1. Ca3Mo2O7 (Cc, No. 9): r2SCAN+U enthalpy of formation -2.74 eV per atom
2. BaSrMg2F8 (I-4, No. 82): r2SCAN one-dimensional rms displacement of Ba atoms at 298 K 0.107 Å, one-dimensional rms displacement of Sr atoms at 298 K 0.109 Å, one-dimensional rms displacement of Mg atoms at 298 K 0.125 Å, one-dimensional rms displacement of F atoms at 298 K 0.154 Å
3. ThPtSn (F-43m, No. 216), at a temperature of 600 K: r2SCAN third-order anharmonic force in classically sampled thermal configurations as a percent of the harmonic force 20, percent of heat-carrying phonon scattering due to four-phonon processes 18, Wigner coherence term as a percentage of total κL 6
4. D8m W5Si3, Ni at infinite dilution: r2SCAN (remark: it replaces Si) enthalpy of dissolution per solute atom at saturation -0.12 eV, solute misfit volume -0.6 Å³ per solute atom